Calculated properties

Q: What does HSE06 give for CaLiZrIn [F-43m]?
A: The ΔHf is -0.03 eV atom⁻¹.

Q: What does r²SCAN+rVV10 give for NH4In(C2O4)2·2H2O [P6_222]?
A: The highest phonon frequency ω_max is 3641 1/cm, the maximum ωLO(Γ) is 3641 1/cm, the first moment of the normalized phonon density of states is 968 1/cm, the Debye temperature θD from the average phonon frequency is 1857 K, the maximum phonon gap width Δω_max is 1449 1/cm and the ZPE is 180.0 meV atom⁻¹.

Task: estimate the r²SCAN+U result for NiGa2O4 [Imma].
Answer: shear modulus μ 66 GPa and Young's modulus E 177 GPa

Task: estimate the HSE06 result for electrons in SmOBr [P4/nmm].
Answer: max. power factor/τ (T = 300 K) 24 ×10¹⁰ W/(m K² s), max. power factor/τ (T = 600 K) 60 ×10¹⁰ W/(m K² s) and max. power factor/τ (T = 900 K) 91 ×10¹⁰ W/(m K² s)

Task: estimate the r2SCAN result for Ba2Pu3O8 [C2/m].
Answer: electron DOS effective mass 15 m_e, effective conduction band density of states (300 K) 1.5e+21 cm⁻³, energy distance to the next-lowest conduction band with the same spin orientation 0.03 eV, separation between Ec↑ and Ec↓ 1.10 eV, effective mass of a hole (m*h) 3.4 m_e and hole density-of-states effective mass 4.7 m_e

Q: What does PET-OMat-S (machine-learned potential) give for La3CuAl3Si2 [P-62m]?
A: The minimum optical phonon frequency ω_min at the Γ point (imaginary modes negative) is 87.87 1/cm.

Task: estimate the PBEsol result for Co2FeAl [Fm-3m] (under uniaxial strain of -1.5% in the [111] direction).
Answer: volume 11.0 Å³ per atom

Task: estimate the r²SCAN+U result for the (010) surface of Sr3NiInO6 [C2/c] (ending in 2 Sr over 2 O).
Answer: surface energy σ 0.97 J m⁻²

Task: estimate the HSE06 result for Tl2ZnSiTe4 [I-42m].
Answer: calculated smallest direct band-gap energy Eg,dir 0.88 eV, calculated band gap including spin-orbit coupling 0.66 eV and calculated smallest direct gap including spin–orbit coupling (SOC) 0.68 eV

Task: estimate the r2SCAN result for TiW [Pmmn] (remark: metallic, and in good metals electrons carry most of the heat).
Answer: ratio of bulk to shear moduli (K/G) 2.52, P-wave velocity VP 4.93 km/s, vt 2.51 km/s, average speed of sound 2.81 km/s, θD 331 K and minimum lattice contribution to the thermal conductivity 0.86 W m-1 K-1

Q: What does r2SCAN give for Mg3ScS4 [I4/mmm]?
A: The electric field gradient Vzz at Sc is 1.00 ×10²¹ V/m², the ηQ(Sc) is 0.00, the modulus of the scandium nuclear quadrupole coupling e²Qq/h is 5.32 MHz and the highest ν_NQR(Sc) is 1.14 MHz.

Q: What does r2SCAN give for HfCoPdZn [F-43m]?
A: The density of states at the Fermi energy is 0.33 per eV per atom.